DFT results

tetragonal Fe₅B₃ (space group I4/mcm), (114) face | r²SCAN | surface energy σ: 2.72 J/m2
orthorhombic Am₃TaO₇ (space group Cmcm) | r²SCAN | E_f: -3.29 eV/atom
Ca2Pd3In5 (space group Cmc21) | r²SCAN | D(EF): 0.46 per eV per atom
tetragonal Sc₂CoPtC (space group P4/mmm) | r²SCAN | mean local plus induced spin moment per Co atom: 1.26 μB
monoclinic YMoB₃ (space group P2₁/m) | r²SCAN | stiffness coefficient c11: 410 GPa | stiffness coefficient c12: 68.4 GPa | stiffness coefficient c13: 117 GPa | stiffness coefficient c22: 483 GPa | stiffness coefficient c23: 92.4 GPa | stiffness coefficient c33: 388 GPa
monoclinic SrSb₂ (space group P2₁/m), zirconium atom occupying a strontium lattice site (Zr(Sr)), 1 of 8 replaced | HSE06 (remark: doubtful: it includes the strain energy of another functional's geometry) | ΔE_sub: 1.68 eV
tetragonal MgZnNiPtS₄ (space group P4/nmm) | r2SCAN+rVV10 | E_f: -0.75 eV/atom
orthorhombic Cu₂O(PO₄) (space group Pnnm) | r2SCAN shifted to the HSE06 gap | calculated offset of the absorption onset above the band gap: 0.01 eV | lowest photon energy with direct absorption coefficient α_dir ≥ 10 μm⁻¹: 1.63 eV | α_direct at λ = 589 nm: 39 per μm | ideal solar cell efficiency η (thickness L = 0.5 μm, direct absorption): 30.7 %